Computed values

Crystal  Space group  System  Theory  Remark  Result  experiment
monoclinic RbCaTiBr₆  C2/c  -  r2SCAN+U+rVV10  -  effective mass of electrons 19.00 m_0  -
rhombohedral Cs₂LiScCl₆  R3̄m  Zr atom occupying a Sc lattice site, site 3b at 0 0 0.5  DD-RSH-CAM  further charges may be stable  trap level E_t − E_v (0/+) 5.04 eV; trap depth E_c − E_t (0/+) 2.73 eV; trap level E_t − E_v (-/0) 7.28 eV; trap depth E_c − E_t (-/0) 0.49 eV  -
monoclinic AgZnGaS₃  Cm  valence-band holes  HSE06+SOC  -  peak relaxation-time-normalized power factor at room temperature 13 ×10¹⁰ W/(m K² s); peak relaxation-time-normalized power factor at 600 K 25 ×10¹⁰ W/(m K² s); peak relaxation-time-normalized power factor at 900 K 34 ×10¹⁰ W/(m K² s)  -
monoclinic TaSbO₅  P2₁/m  -  r2SCAN  -  mean net atomic charge of Ta from Bader analysis 3.13 e; mean net atomic charge of Sb from Bader analysis 3.02 e; mean net atomic charge of O from Bader analysis -1.23 e  -
rhombohedral Ca₃Ni₇Zn₂  R3̄m  -  r2SCAN  -  reflectivity at 450 nm 49 %; reflectivity at 550 nm 58 %; reflectivity at 633 nm 60 %; reflectivity at 650 nm 60 %  -
tetragonal NbW₆Mo  P4/mmm  -  r2SCAN  -  C11 476 GPa; C12 222 GPa; C13 186 GPa; C33 511 GPa; C44 128 GPa; C66 166 GPa  -
monoclinic Ca₁₁Mn₂N₁₀  Cm  -  r2SCAN  -  modulus of elasticity in shear 30.2 GPa; Young's modulus (Y) 77.7 GPa; ν 0.29; density 2.84 g cm⁻³; B 60.0 GPa; elastic anisotropy index Aᵁ 0.73  -
T-La₂CuO₄  I4/mmm  -  r2SCAN  -  net magnetic moment μ 0.00 μB/atom  -
tetragonal Ti₄MoTe₄  I4/m  -  r2SCAN  -  density 6.40 g cm⁻³  -
Na2ZnGe  Cmcm  -  r2SCAN  -  Zn 3d projected DOS at the Fermi level (states/eV per Zn atom) 0.001; Ge 4s projected DOS at the Fermi level (states/eV per Ge atom) 0.003; Ge 4p projected DOS at the Fermi level (states/eV per Ge atom) 0.10  -
monoclinic K₃VO(CO₃)(O₂)₂  Cm  -  HSE06  -  computed energy gap 4.18 eV  -
monoclinic Cs₃PbPu₂O₉  Cm  -  r2SCAN  -  density-of-states mass of conduction electrons 5.5 m_0; effective conduction band density of states (300 K) 3.3e+20 cm⁻³; energy distance to the next-lowest conduction band with the same spin orientation 0.07 eV; energy separation to the opposite-spin conduction band minimum 0.21 eV; hole mass 8.0 m_0; hole DOS mass m_dh 5.5 m_0  -
monoclinic Sn₅Se₄  P2₁/c  (0 0 1) slab, terminated by Sn over Se, from the bulk band edges  HSE06  -  E_vac − E_VBM 4.86 eV  -
trigonal Ga₃₅BN₃₆  P3m1  -  r2SCANh  -  net magnetic moment μ 0.00 μB/atom  -
hexagonal BaHSCl  P6₃mc  -  AFQMC  -  E_coh per atom 3.904 eV/atom  -
monoclinic C₇H₈Cl₂O₄  C2  -  r2SCAN+rVV10  -  hole effective mass along b 8.2 m_0; hole effective mass at 2° from the a* axis 20 m_0  -
tetragonal Ni₂RhGe  P4/mmm  -  r2SCAN  -  energy width ΔE of the hyperbolic window 0.00 eV; interband ε_2 averaged over 800–2500 nm 50  -
tetragonal BiGaO₂S  P4mm  -  vdW-DF2  -  E_form -1.35 eV/atom  -
C12H12MnN10O2  P21/c  -  r2SCAN+rVV10 shifted to the HSE06 gap  -  refractive index n (λ → ∞) 1.75; electronic contribution to the dielectric constant 3.05; real refractive index (589 nm) 1.78; double refraction at long wavelengths 0.419; optical birefringence at 589 nm 0.458; V_d 28  -
monoclinic DyMoO₄Cl  C2/m  (0 0 1) slab, terminated by O over Mo  r2SCAN  -  surface energy per unit area 0.35 J/m2  -
trigonal BaHgSbH  P3m1  -  r2SCAN+rVV10  -  effective mass of electrons 0.05 m_0  -
rhombohedral SrSnO₃  R3̄  -  GW (G0W0@HSE06)  -  computed energy gap 5.28 eV  SrSnO3 (Pnma): optical gap = 3.88 eV (298 K, direct allowed transition, undoped, UV-visible absorption)
triclinic Bi₂FePd₃O₈  P1̄  -  r2SCAN+U  -  magnetisation μ_0M 0.32 T; spin polarization of the density of states at the Fermi level 58 %  -
trigonal Bi₄P₂Se₃  P3̄m1  -  LDA  -  E_form -0.11 eV/atom  -